Computed values

Q: What does MS-PBEl give for dititanium carbide (space group P-62m, no. 189)?
A: The volume of the unit cell (Z = 3) is 105.0 Å³.

Task: estimate the DFT-r2SCAN result for K2CdPbO4 (space group P2/m, no. 10).
Answer: volume of the unit cell (8 atoms) 124.0 Å³

Task: estimate the DFT-PBEsol result for Cs4Zn3CdAs4 (space group I-42m).
Answer: volume of the unit cell 680.6 Å³ and number of formula units Z 2

Q: What does r²SCAN+rVV10 give for PdTe3 (space group P-3m1, no. 164)?
A: The volume of the unit cell is 313.8 Å³ and the number of formula units Z is 3.

Q: What does DFT-r2SCAN give for MnAu (space group Pm-3m, no. 221) (remark: not the ground state)?
A: The volume of the unit cell is 33.02 Å³ and the number of atoms in the cell is 2.

Q: What does DFT-PBEsol give for zirconium dodecaboride (space group Fm-3m, no. 225)?
A: The volume of the unit cell (Z = 4) is 400.4 Å³ and the volume per atom is 7.700 Å³.

Q: What does PET-OMat-S (machine-learned potential) give for La2Ru4Si3GeN2 (space group Amm2, no. 38)?
A: The volume of the unit cell is 398.3 Å³ and the number of formula units Z is 2.

Task: estimate the DFT-r2SCAN result for Th2Al3Si (space group Pmm2).
Answer: volume of the unit cell (6 atoms) 135.5 Å³ and volume per atom 22.58 Å³

Q: What does DFT-r2SCAN give for ordered ZrTaSi0.75Ge0.25 (space group Amm2, no. 38)?
A: The volume of the unit cell (24 atoms) is 438.5 Å³ and the volume per atom is 18.27 Å³.

Task: estimate the DFT-r2SCAN result for Pa(SO4)2F (space group P-3m1, no. 164).
Answer: volume of the unit cell (Z = 1) 145.8 Å³

Q: What does vdW-DF2 give for Ga2SSeTe (space group Cm)?
A: The volume of the unit cell (10 atoms) is 295.2 Å³.

Q: What does DFT-r2SCAN give for Lu2CuO4 (space group I4/mmm, no. 139)?
A: The volume of the unit cell (14 atoms) is 163.9 Å³ and the volume per atom is 11.71 Å³.

Q: What does rev-vdW-DF2 give for Sn2MnTe4 (space group R-3m, no. 166)?
A: The volume of the unit cell (hexagonal axes) is 628.5 Å³ and the number of formula units Z is 3.

Q: What does DFT-PBEsol give for HfTa2NbSi4 (space group Pmm2)?
A: The volume of the unit cell (8 atoms) is 128.3 Å³ and the volume per atom is 16.04 Å³.

Task: estimate the DFT (LDA) result for I-AuBr (space group I41/amd).
Answer: volume of the unit cell (16 atoms) 414.8 Å³ and volume per atom 25.92 Å³

Q: What does DFT-r2SCAN give for La2Y6AgAu3 (space group I4mm, no. 107)?
A: The volume of the unit cell is 660.1 Å³ and the number of atoms in the cell is 24.